We ran r2SCAN on Ti5MoSn2 in I4/mmm and found that its mean atoms-in-molecules (AIM) charge on Ti is 0.78 e, its mean atoms-in-molecules (AIM) charge on Mo is -1.54 e and its mean atoms-in-molecules (AIM) charge on Sn is -1.19 e. We ran r²SCAN+rVV10 on Ta3SeI7 in P63mc and found that its mean atoms-in-molecules (AIM) charge on Ta is 1.34 e, its mean atoms-in-molecules (AIM) charge on Se is -0.79 e and its mean atoms-in-molecules (AIM) charge on I is -0.46 e. We ran r2SCAN on LaPd2In in P63/mmc and found that its mean atoms-in-molecules (AIM) charge on La is 1.55 e, its mean atoms-in-molecules (AIM) charge on Pd is -0.89 e and its mean atoms-in-molecules (AIM) charge on In is 0.24 e. When KPb in I41/acd is calculated with r2SCAN, the mean atoms-in-molecules (AIM) charge on K is 0.73 e and the mean atoms-in-molecules (AIM) charge on Pb is -0.73 e. We ran r2SCAN on CsPO2S in P21/c and found that its mean atoms-in-molecules (AIM) charge on Cs is 0.89 e, its mean atoms-in-molecules (AIM) charge on P is 3.38 e, its mean atoms-in-molecules (AIM) charge on O is -1.58 e and its mean atoms-in-molecules (AIM) charge on S is -1.11 e. When Ag7Zn2Ga3 in P2/m is calculated with r2SCAN, the mean atoms-in-molecules (AIM) charge on Ag is -0.13 e, the mean atoms-in-molecules (AIM) charge on Zn is 0.22 e and the mean atoms-in-molecules (AIM) charge on Ga is 0.16 e. We ran r2SCAN on Sr2Ca2Zn3 in R-3m and found that its mean atoms-in-molecules (AIM) charge on Sr is 1.15 e, its mean atoms-in-molecules (AIM) charge on Ca is 1.26 e and its mean atoms-in-molecules (AIM) charge on Zn is -1.60 e. We ran r²SCAN+rVV10 on C16H11ClN2OS2 in P-1 and found that its mean atoms-in-molecules (AIM) charge on C is 0.09 e, its mean atoms-in-molecules (AIM) charge on H is 0.08 e, its mean atoms-in-molecules (AIM) charge on O is -1.17 e, its mean atoms-in-molecules (AIM) charge on N is -0.69 e, its mean atoms-in-molecules (AIM) charge on S is 0.28 e and its mean atoms-in-molecules (AIM) charge on Cl is -0.27 e.